Crystal & Symmetry & Method & Cu quadrupolar coupling constant C$_Q$ (absolute value) [MHz] & Cu NQR frequency ν$_{NQR}$ (highest line) [MHz] & Electric field gradient (EFG) V$_{zz}$ at aluminum nuclei [×10²¹ V/m²] & Al quadrupolar asymmetry parameter η$_Q$ & Al quadrupolar coupling constant C$_Q$ (absolute value) [MHz] & Al NQR frequency ν$_{NQR}$ (highest line) [MHz] \\
\hline
Al$_3$Cu$_2$IrSc$_3$ & P$\bar{6}$2m & r2SCAN meta-GGA & 5.27 & 2.64 & 2.02 & 0.89 & 7.15 & 1.92 \\